Computed values

r²SCAN+rVV10 gives Au$_{2}$CdBr$_{4}$ (I$\bar{4}$2m) a volume of the conventional unit cell of 412.7 Å³ and a number of atoms in the cell of 14.